Simulation summary

CuCrF₆ (P2₁/m, #11) by r²SCAN+U => unit cell volume 183.5 Å³, number of atoms in the cell 16
Ga6Se5S (Cm) by PBE+D3(BJ) => volume of the unit cell 574.9 Å³, number of formula units Z 2
V₂MoAl (Ama2, #40) by PET-MAD-S 1.6 (machine-learned potential) => conventional cell volume 226.8 Å³, number of atoms in the cell 16
cubic CsK₂Sb by HSE06 => cell volume V 655.1 Å³, number of formula units Z 4
Sc₂IrPd (Cmmm, #65) by PBEsol => cell volume (8 atoms) 134.4 Å³, volume per atom 16.80 Å³
MgZn₂Cd₄O₇ (Imm2, #44) by r2SCAN => unit-cell volume 397.0 Å³, number of atoms in the cell 28, volume per atom 14.18 Å³
Au₃Cu₃Sn₅Sb (P3m1, #156) by r2SCAN => cell volume V 251.0 Å³, number of atoms in the cell 12
Fe₄PSe₃ (P4mm, #99) by r²SCAN+rVV10 => unit-cell volume (8 atoms) 161.2 Å³, volume per atom 20.15 Å³